[PBEsol] hexagonal HfZrN2 (space group P-6m2): cell volume V = 46.35 Å³, number of formula units Z = 1, volume per atom = 11.59 Å³
[PET-OMAD-S+D3(BJ) (machine-learned potential)] monoclinic TaVO5 (space group P2_1/m): cell volume V (14 atoms) = 177.0 Å³, volume per atom = 12.64 Å³
[HSE06] orthorhombic Zn2SiO4 (space group Cmmm): cell volume V = 135.2 Å³, number of formula units Z = 2
[MS2] GeSi5C5Sn (space group R3): cell volume V (hexagonal axes) = 452.5 Å³, number of formula units Z = 3
[PBEsol] V2Ru3 (space group I4/mmm): cell volume V = 133.5 Å³, number of formula units Z = 2
[SevenNet-0 (machine-learned potential)] cubic Eu2RuH6 (space group Fm-3m): cell volume V = 422.9 Å³, number of formula units Z = 4, volume per atom = 11.75 Å³
[rVV10] TiMnS4 (space group P2/m): cell volume V (Z = 1) = 115.9 Å³
[r2SCAN] monoclinic Cs2LiPdF6 (space group C2/m): cell volume V = 350.8 Å³, number of formula units Z = 2
[PBEsol] tetragonal SrAgAl3Ga3 (space group P4mm): cell volume V = 159.9 Å³, number of formula units Z = 1, volume per atom = 19.98 Å³
[r²SCAN+rVV10] Hg3O (space group P42/ncm): cell volume V = 389.6 Å³, number of atoms in the cell = 16
[r²SCAN+D3(BJ)] monoclinic Bi4Se2S (space group C2/m): cell volume V (14 atoms) = 418.9 Å³, volume per atom = 29.92 Å³
[SevenNet-l3i5+D3(BJ) (machine-learned potential)] cubic Rb2KAlF6 (space group Fm-3m): cell volume V (40 atoms) = 663.7 Å³